Task: estimate the r2SCAN result for Ra2YAsO6 (space group Fm-3m).
Answer: formation energy -2.74 eV/atom

Q: What does r2SCAN give for TlLaW$_{2}$O$_{8}$ (space group #82)?
A: The formation energy is -2.54 eV/atom.